With r2SCAN, we obtain for V$_3$TiGe$_2$C$_2$ in P3m1 a Ti 3d PDOS per atom integrated over occupied states of 2.9, a centroid of the occupied Ti 3d PDOS (E$_F$ = 0) of -2.86 eV, a V 3d PDOS per atom integrated over occupied states of 3.9, a centroid of the occupied V 3d PDOS (E$_F$ = 0) of -2.75 eV, a Ge 4s PDOS per atom integrated over occupied states of 1.5 and a centroid of the occupied Ge 4s PDOS (E$_F$ = 0) of -9.07 eV.